According to DFT-r2SCAN, CaGa2 (space group P63/mmc) has a cell volume V (Z = 2) of 125.9 Å³. At the DFT-r2SCAN level, K<sub>3</sub>AgO<sub>2</sub> (space group Ibam) shows a unit-cell volume (24 atoms) of 488.2 Å³. According to r2SCAN-L, BaSr<sub>2</sub>S<sub>3</sub> (space group P-3m1) has a unit cell volume of 173.9 Å³, a number of formula units Z of 1 and a volume per atom of 28.99 Å³. According to r2SCAN+U+rVV10, VO<sub>2</sub>F (space group Pmn2<sub>1</sub>) has a unit cell volume (Z = 4) of 182.2 Å³. At the r2SCAN+U+rVV10 level, WOF<sub>3</sub> (space group C2) shows a unit cell volume of 258.2 Å³ and a number of formula units Z of 4. According to DFT-PBEsol, Ge<sub>2</sub>SiN<sub>4</sub> (space group I-42d) has a volume of the conventional unit cell (28 atoms) of 303.2 Å³. According to DFT-r2SCAN, TlMn<sub>7</sub>O<sub>12</sub> (space group Im-3) has a unit cell volume (Z = 2) of 404.8 Å³ and a volume per atom of 10.12 Å³. According to r2SCAN+rVV10, GeAsH (space group P213) has a cell volume of 214.6 Å³ and a number of atoms in the cell of 12. At the PW91 level, NaCl-type MgSe shows a unit cell volume (Z = 4) of 166.8 Å³ and a volume per atom of 20.85 Å³. At the DFT-HSE06 level, AgScSe<sub>2</sub> (space group P-3m1) shows a cell volume (4 atoms) of 87.80 Å³. At the DFT-r2SCAN level, RhAsS (space group Pmn21) shows a unit-cell volume of 101.0 Å³ and a number of formula units Z of 2. At the DFT-r2SCAN level, Zn<sub>2</sub>Ga<sub>2</sub>Te<sub>5</sub> (space group Imm2) shows a cell volume V (Z = 2) of 552.2 Å³. At the DFT-HSE06 level, CaHfGeO5 (space group C2/c) shows a cell volume V (Z = 4) of 428.3 Å³. According to r2SCAN+rVV10, matlockite-type BiOBr has a volume of the unit cell of 125.3 Å³, a number of formula units Z of 2 and a volume per atom of 20.89 Å³. According to DFT-PBEsol, MgAuZn<sub>2</sub> (space group I4/mmm) has a unit-cell volume of 123.8 Å³ and a number of atoms in the cell of 8. At the r2SCAN+D4 level, CdSiPBi (space group I2<sub>1</sub>2<sub>1</sub>2<sub>1</sub>) shows a cell volume V of 421.8 Å³ and a number of formula units Z of 4. At the DFT (LDA) level, LaTi<sub>2</sub>Si<sub>2</sub>N (space group I4/mmm) shows a cell volume of 198.8 Å³ and a number of atoms in the cell of 12. At the DFT-HSE06 level, CaAgZnSi2 (space group I-4m2) shows a unit-cell volume (10 atoms) of 186.7 Å³. At the DFT-r2SCAN level, AuGaSn (space group P4/nmm) shows a unit cell volume (Z = 2) of 132.1 Å³ and a volume per atom of 22.01 Å³. According to PBE+D4, perovskite KMgF<sub>3</sub> has a cell volume of 66.92 Å³, a number of formula units Z of 1 and a volume per atom of 13.38 Å³. According to MACE-MPA-0 (machine-learned potential), RuPtNiSi₆ (space group Imm2) has a unit cell volume (Z = 2) of 269.7 Å³ and a volume per atom of 14.98 Å³. At the DFT-PBE level, TaNbCo<sub>6</sub>Al<sub>4</sub> (space group Pmm2) shows a volume of the unit cell (12 atoms) of 153.5 Å³ and a volume per atom of 12.79 Å³. According to MEAM (force field), Pt (space group Im-3m) has a volume of the unit cell (2 atoms) of 29.43 Å³. According to DFT-r2SCAN, IrNiCuAl (space group F-43m) has a conventional cell volume (Z = 4) of 197.5 Å³.